We ran DFT-PBEsol on monoclinic HfW2TiSi4 [Pm] and found that its volume of the conventional unit cell is 118.9 Å³ and its number of atoms in the cell is 8. When tetragonal LiOH [P4/nmm] is calculated with r²SCAN+D3(BJ), the unit cell volume is 50.02 Å³ and the number of atoms in the cell is 6. We ran r²SCAN+rVV10 on monoclinic Li2MgZrTe4 [P2/m] and found that its unit-cell volume (Z = 1) is 206.5 Å³. When monoclinic Pr2Re3B6 [C2/c] is calculated with DFT-r2SCAN, the unit cell volume is 554.0 Å³ and the number of atoms in the cell is 44.